Simulation summary

[PBEsol] alpha-caesium bifluoride: single-crystal elastic constant C33 = 40.66 GPa, single-crystal elastic constant C44 = 6.62 GPa, maximum zone-centre vibrational frequency of the computational cell = 1760 1/cm, Poisson's ratio (Voigt–Reuss–Hill average) = 0.331, polycrystalline longitudinal sound velocity = 2.882 km/s, S-wave velocity of the polycrystalline material = 1.450 km/s